DFT results

Task: estimate the HSE06 result for cubic ZnMoTiHf (F-43m, No. 216).
Answer: unit cell volume 270.2 Å³, number of formula units Z 4 and volume per atom 16.89 Å³

Q: What does revPBE give for hexagonal delafossite ScCuO2?
A: The cell volume V (8 atoms) is 106.7 Å³.

Task: estimate the SOGGA result for Pb3NiN2O (P4/mmm).
Answer: cell volume (7 atoms) 116.2 Å³

Task: estimate the r²SCAN result for trigonal Co7Rh2Ru3 (P3m1, No. 156).
Answer: conventional cell volume 146.6 Å³, number of formula units Z 1 and volume per atom 12.21 Å³

Task: estimate the rVV10 result for trigonal WSnS2Te2 (P3m1, No. 156).
Answer: volume of the conventional unit cell 156.5 Å³ and number of atoms in the cell 6

Task: estimate the r²SCAN result for MgHf4Se8 (C2/m).
Answer: cell volume (26 atoms) 628.4 Å³ and volume per atom 24.17 Å³

Q: What does WC give for cubic PdTa3 (Pm-3n, No. 223)?
A: The cell volume is 135.7 Å³ and the number of atoms in the cell is 8.

Q: What does r2SCAN+rVV10 give for tetragonal MoCu2Se4 (P-42c, No. 112)?
A: The conventional cell volume is 331.7 Å³ and the number of atoms in the cell is 14.

Q: What does r²SCAN give for tetragonal Au4ZrMg2Ge (P4/mmm, No. 123)?
A: The volume of the conventional unit cell is 146.8 Å³, the number of formula units Z is 1 and the volume per atom is 18.35 Å³.

Task: estimate the MACE-MPA-0 (machine-learned potential) result for hexagonal ZrBaO3 (P63/mmc, No. 194).
Answer: unit cell volume (30 atoms) 481.3 Å³

Task: estimate the PBEsol result for monoclinic SnAuP (C2, No. 5).
Answer: cell volume 266.3 Å³, number of atoms in the cell 12 and volume per atom 22.19 Å³

Task: estimate the PBEsol result for monoclinic VW2HfSi4 (Pm, No. 6).
Answer: cell volume 231.1 Å³, number of atoms in the cell 16 and volume per atom 14.45 Å³

Q: What does SevenNet-l3i5 (machine-learned potential) give for SrPtIn2 (P21/m)?
A: The volume of the conventional unit cell is 202.1 Å³ and the number of atoms in the cell is 8.

Task: estimate the OFR2 result for skutterudite IrAs3.
Answer: unit cell volume (32 atoms) 611.5 Å³ and volume per atom 19.11 Å³

Q: What does PBE give for tetragonal TiSnPb2O6 (P4mm, No. 99)?
A: The unit cell volume (Z = 1) is 138.7 Å³.

Task: estimate the MACE-MPA-0 (machine-learned potential) result for spinel CoCr2O4 (Fd-3m) (remark: not the ground state).
Answer: conventional cell volume (Z = 8) 600.7 Å³ and volume per atom 10.73 Å³

Q: What does r2SCAN+rVV10 give for orthorhombic Co2LaAsN (Cmcm, No. 63)?
A: The cell volume V (20 atoms) is 288.6 Å³.

Q: What does r²SCAN give for HfCoCu (Cmcm)?
A: The volume of the conventional unit cell (12 atoms) is 168.8 Å³.

Q: What does r2SCAN+rVV10 give for rhombohedral Hg3NaO3Cl (R-3, No. 148)?
A: The volume of the conventional unit cell (hexagonal axes) is 899.0 Å³, the number of formula units Z is 6 and the volume per atom is 18.73 Å³.

Q: What does PET-MAD-S 1.6 (machine-learned potential) give for Ga5P3As2 (R3m)?
A: The volume of the conventional unit cell (hexagonal axes, 30 atoms) is 636.5 Å³.

Task: estimate the r2SCAN+rVV10 result for orthorhombic AuCsS (Cmcm, No. 63).
Answer: volume of the conventional unit cell 387.1 Å³ and number of atoms in the cell 12

Task: estimate the r²SCAN result for tetragonal SnAl3ZnN5 (I-4, No. 82).
Answer: unit-cell volume 924.8 Å³ and number of formula units Z 8

Task: estimate the vdW-DF3-opt1 result for tetragonal Mo2V3 (I4/mmm, No. 139).
Answer: conventional cell volume 138.7 Å³ and number of atoms in the cell 10

Q: What does r2SCAN0 give for cubic Zn2Ge3O8 (P4332, No. 212)?
A: The unit cell volume is 543.4 Å³, the number of atoms in the cell is 52 and the volume per atom is 10.45 Å³.

Task: estimate the PBEsol result for hexagonal PbV3 (P63/mmc, No. 194).
Answer: cell volume 125.5 Å³ and number of formula units Z 2

Q: What does HSEsol give for monoclinic PdCd7Ag16Si8Se24S8 (Cm, No. 8)?
A: The volume of the conventional unit cell (128 atoms) is 3037 Å³.

Task: estimate the r2SCAN+D3(BJ) result for tetragonal Bi4SrO6Br2 (I4/mmm, No. 139).
Answer: volume of the conventional unit cell (Z = 2) 493.9 Å³

Task: estimate the r2SCAN+rVV10 result for monoclinic Re2Ta2CrO15 (C2, No. 5).
Answer: cell volume (Z = 4) 1128 Å³ and volume per atom 14.10 Å³

Q: What does PET-OMat-S (machine-learned potential) give for tetragonal TcOsO6 (P4/mmm, No. 123)?
A: The unit cell volume (Z = 1) is 106.2 Å³ and the volume per atom is 13.27 Å³.

Task: estimate the r²SCAN result for orthorhombic CdNa2Cl4 (Pbam, No. 55).
Answer: cell volume V 329.7 Å³ and number of formula units Z 2

Q: What does revPBE0 give for trigonal GaInAs2 (P3m1, No. 156)?
A: The cell volume V is 103.6 Å³ and the number of formula units Z is 1.

Q: What does r²SCAN give for orthorhombic SnHfO4 (Cmmm, No. 65)?
A: The cell volume is 148.2 Å³, the number of atoms in the cell is 12 and the volume per atom is 12.35 Å³.